Simulation summary

* AuAg<sub>2</sub>IrBa<sub>8</sub> [P2/m]: r2SCAN meta-GGA shortest Ba–Ir bond length 3.05 Å, shortest Ba–Au bond length 3.27 Å, shortest Ba–Ag bond length 3.34 Å
* C<sub>17</sub>H<sub>11</sub>Cl<sub>2</sub>CuN<sub>3</sub> [P-1]: r2SCAN+rVV10 shortest C–H bond length 1.08 Å, shortest C–N bond length 1.32 Å, nearest-neighbour C–C distance 1.37 Å, shortest Cu–N bond length 1.94 Å, shortest Cu–Cl bond length 2.26 Å
* Zn<sub>9</sub>Sc<sub>2</sub>Sr [R-3m]: r2SCAN meta-GGA nearest-neighbour Zn–Zn distance 2.57 Å, shortest Sc–Zn bond length 2.95 Å, shortest Sr–Zn bond length 3.09 Å
* Cu<sub>2</sub>CaO<sub>4</sub> [I4<sub>1</sub>/a]: r2SCAN meta-GGA shortest Cu–O bond length 1.83 Å, shortest Ca–O bond length 2.42 Å